First-principles data

Ba₂Pd₂In intermetallic [C2/c, #15]; r²SCAN; formation energy per atom -0.66 eV atom⁻¹